## Al2Sn3F12 [R3c]
r2SCAN meta-GGA results
formation energy: -2.97 eV per atom

## EuGdH4 [P4/mmm]
r2SCAN meta-GGA results
magnetic moment: 2.44 μB per atom

## Pd5AgP (palladium silver phosphide) [#123]
r2SCAN meta-GGA results
shear modulus: 49.2 GPa
Young's modulus: 134 GPa
Poisson ratio: 0.36
density: 10.4 g/cm³
hydrostatic bulk modulus: 165 GPa
universal anisotropy index: 0.73

## Nb4InC2Sb [P-6m2]
r2SCAN meta-GGA results
remark: metallic, and in good metals electrons carry most of the heat
bulk over shear modulus: 1.76
longitudinal sound speed: 6.05 km/s
transverse sound speed: 3.44 km/s
mean sound speed: 3.82 km/s
Debye temperature: 452 K
minimum lattice thermal conductivity: 1.1 W/(m K)